{"compound": "orthorhombic YLu2TaO7", "space_group": "Cmcm", "method": "DFT-r2SCAN", "hole eff. mass (directional harmonic avg.) [m_0]": 1.615}